| Compound | Space group | Functional | Result |
|---|---|---|---|
| cubic Au₃Hg₇ | Im3̄m | DFT (r2SCAN) | cell volume V (Z = 4) 948.4 Å³ |
| Chevrel-phase KMo₆S₈ | - | DFT (r2SCAN) | cell volume V (hexagonal axes, 45 atoms) 887.0 Å³ |